{"compound": "Y₄O", "space_group": "#221", "method": "OFR2", "unit-cell volume [Å³]": 118.8, "number of atoms in the cell": 5}
{"compound": "Hf2Nb2CN3", "space_group": "R-3m", "method": "PBEsol", "unit-cell volume (hexagonal axes, 24 atoms) [Å³]": 266.9}
{"compound": "PtRb₂C₂", "space_group": "#164", "method": "r2SCAN", "unit-cell volume (5 atoms) [Å³]": 131.3, "volume per atom [Å³]": 26.27}
{"compound": "TaMoAsP", "space_group": "Imm2", "method": "rSCAN", "unit-cell volume [Å³]": 127.0, "number of formula units Z": 2}
{"compound": "Rh₆Mn₂B", "space_group": "#225", "method": "PET-OMat-S (machine-learned potential)", "unit-cell volume [Å³]": 478.0, "number of formula units Z": 4}
{"compound": "MgCO₃ (magnesium carbonate)", "space_group": "#150", "method": "r2SCAN", "unit-cell volume (15 atoms) [Å³]": 140.5}
{"compound": "Ba3InN", "space_group": "Pm-3m", "method": "r²SCAN+rVV10", "unit-cell volume (Z = 1) [Å³]": 171.9, "volume per atom [Å³]": 34.38}
{"compound": "CuSeO₃ (cupric selenite)", "space_group": "#2", "method": "LDA+U", "remark": "not the ground state", "unit-cell volume (10 atoms) [Å³]": 124.7}
{"compound": "AuLa₃Si₃", "space_group": "#44", "method": "r2SCAN", "unit-cell volume (14 atoms) [Å³]": 350.4}
{"compound": "NpSc₂Cs₃S₆", "space_group": "#12", "method": "r²SCAN+rVV10", "unit-cell volume [Å³]": 650.4, "number of atoms in the cell": 24}
{"compound": "NbFePb₂O₆", "space_group": "#25", "method": "PET-OMat-S (machine-learned potential)", "unit-cell volume (10 atoms) [Å³]": 145.3, "volume per atom [Å³]": 14.53}
{"compound": "ordered Sn₀.₅Ge₀.₅Se", "space_group": "#8", "method": "r2SCAN", "unit-cell volume [Å³]": 207.0, "number of atoms in the cell": 8}